Computed values

Q: What does r²SCAN+rVV10 give for NaSrInAs2 [C2/m]?
A: The effective hole mass parallel to b is 0.17 m₀, the mh* (6° from c*) is 0.97 m₀ and the effective mass of holes at 6° to the a-axis is 9.1 m₀.